According to PET-OMat-S (machine-learned potential), Pt₃Cu₂ (R3̄m, #166) has a lowest optical-branch frequency at the BZ center (negative for an imaginary mode) of 41.70 cm^-1.
At the rVV10 level, Al₂N (R3̄m, #166) shows a lowest optical-branch frequency at the BZ center (negative for an imaginary mode) of 87.85 cm^-1.
At the r²SCAN level, Y₂Sc₂AlN₅ (R3m, #160) (+1% uniaxial strain along [1-100]) shows a lowest optical-branch frequency at the BZ center (negative for an imaginary mode) of 102.2 cm^-1.
At the MACE-MPA-0 (machine-learned potential) level, LaPd₄Zn (Cmmm, #65) shows a lowest optical-branch frequency at the BZ center (negative for an imaginary mode) of 49.84 cm^-1.